| Formula | Space group | Functional | Interband ε2 (0.5 eV) | Interband ε2 (0.75 eV) | Interband ε2 (1 eV) | Interband ε2 (1.25 eV) | Interband ε2 (1.5 eV) | Interband ε2 (2 eV) |
|---|---|---|---|---|---|---|---|---|
| Pd$_{2}$Te$_{3}$ | R$\bar{3}$c, #167 | r2SCAN+rVV10 | 98 | 56 | 32 | 24 | 21 | 21 |